According to r2SCAN+rVV10, rhombohedral Pt₃AuBi₈ (R-3) has an average partial charge on platinum by Bader partitioning of -0.85 e, an average partial charge on gold by Bader partitioning of -0.68 e and an average partial charge on bismuth by Bader partitioning of 0.41 e.
At the r2SCAN+rVV10 with HSE06 band edges level, a Mg-for-Ho substitution (Mg(Ho)) in orthorhombic CsHoZnTe₃ (Cmcm) (remark: further charges may be stable; 4f levels left out) shows a (0/-) level relative to the valence band maximum of 0.28 eV and a (0/-) level's depth below the conduction band minimum of 1.79 eV.